DFT results

Q: What does r2SCAN give for chalcopyrite CuBSe₂?
A: The rms displacement along one axis at 298 K (Cu) is 0.103 Å, the rms displacement along one axis at 298 K (B) is 0.082 Å and the rms displacement along one axis at 298 K (Se) is 0.074 Å.

Q: What does r2SCAN give for GaP?
A: The rms displacement along one axis at 298 K (Ga) is 0.082 Å and the rms displacement along one axis at 298 K (P) is 0.077 Å.

Task: estimate the r2SCAN result for H-LaBO3 [P21/m].
Answer: rms displacement along one axis at 298 K (La) 0.076 Å, rms displacement along one axis at 298 K (B) 0.081 Å and rms displacement along one axis at 298 K (O) 0.105 Å

Q: What does r2SCAN give for shortite Na₂Ca₂(CO₃)₃?
A: The rms displacement along one axis at 298 K (Na) is 0.114 Å, the rms displacement along one axis at 298 K (Ca) is 0.086 Å, the rms displacement along one axis at 298 K (C) is 0.089 Å and the rms displacement along one axis at 298 K (O) is 0.111 Å.

Task: estimate the r2SCAN result for hexagonal Ba₃HfIr₂O₉ [P6₃/mmc].
Answer: rms displacement along one axis at 298 K (Ba) 0.080 Å, rms displacement along one axis at 298 K (Hf) 0.054 Å, rms displacement along one axis at 298 K (Ir) 0.050 Å and rms displacement along one axis at 298 K (O) 0.083 Å

Q: What does r2SCAN give for triclinic ordered Hf₀.₈₇₅Ti₀.₁₂₅O₂ [P1̄]?
A: The rms displacement along one axis at 298 K (Hf) is 0.053 Å, the rms displacement along one axis at 298 K (Ti) is 0.063 Å and the rms displacement along one axis at 298 K (O) is 0.071 Å.

Q: What does r2SCAN+rVV10 give for tetragonal MgInAlTe₄ [I4̄]?
A: The rms displacement along one axis at 298 K (Mg) is 0.136 Å, the rms displacement along one axis at 298 K (In) is 0.128 Å, the rms displacement along one axis at 298 K (Al) is 0.118 Å and the rms displacement along one axis at 298 K (Te) is 0.122 Å.

Task: estimate the r2SCAN+rVV10 result for La2Se3 [Pnma].
Answer: rms displacement along one axis at 298 K (La) 0.086 Å and rms displacement along one axis at 298 K (Se) 0.092 Å

Q: What does r2SCAN give for tetragonal Ba₂CaCu₂ZnO₆ [P4/mmm]?
A: The rms displacement along one axis at 298 K (Ba) is 0.083 Å, the rms displacement along one axis at 298 K (Ca) is 0.078 Å, the rms displacement along one axis at 298 K (Cu) is 0.071 Å, the rms displacement along one axis at 298 K (Zn) is 0.113 Å and the rms displacement along one axis at 298 K (O) is 0.103 Å.

Task: estimate the r2SCAN+rVV10 result for monoclinic Nb₂Te₃ [C2/m].
Answer: rms displacement along one axis at 298 K (Nb) 0.089 Å and rms displacement along one axis at 298 K (Te) 0.085 Å

Q: What does r2SCAN give for cubic Co₇NiSi₁₆ [Fm3̄m]?
A: The rms displacement along one axis at 298 K (Co) is 0.062 Å, the rms displacement along one axis at 298 K (Ni) is 0.065 Å and the rms displacement along one axis at 298 K (Si) is 0.067 Å.

Task: estimate the r2SCAN result for monoclinic CaCuP₂O₇ [P2₁/c].
Answer: rms displacement along one axis at 298 K (Ca) 0.093 Å, rms displacement along one axis at 298 K (Cu) 0.081 Å, rms displacement along one axis at 298 K (P) 0.071 Å and rms displacement along one axis at 298 K (O) 0.092 Å

Q: What does r2SCAN give for Cs2Al2Sb2O7 [P-3m1]?
A: The rms displacement along one axis at 298 K (Cs) is 0.124 Å, the rms displacement along one axis at 298 K (Al) is 0.097 Å, the rms displacement along one axis at 298 K (Sb) is 0.099 Å and the rms displacement along one axis at 298 K (O) is 0.121 Å.

Task: estimate the r2SCAN result for hexagonal HfMn₆Ge₆ [P6/mmm].
Answer: rms displacement along one axis at 298 K (Hf) 0.069 Å, rms displacement along one axis at 298 K (Mn) 0.061 Å and rms displacement along one axis at 298 K (Ge) 0.070 Å

Task: estimate the r2SCAN result for alpha-Na₃PO₄.
Answer: rms displacement along one axis at 298 K (Na) 0.124 Å, rms displacement along one axis at 298 K (P) 0.081 Å and rms displacement along one axis at 298 K (O) 0.113 Å

Q: What does r2SCAN give for hexagonal La₃AlVS₇ [P6₃]?
A: The rms displacement along one axis at 298 K (La) is 0.092 Å, the rms displacement along one axis at 298 K (Al) is 0.091 Å, the rms displacement along one axis at 298 K (V) is 0.083 Å and the rms displacement along one axis at 298 K (S) is 0.093 Å.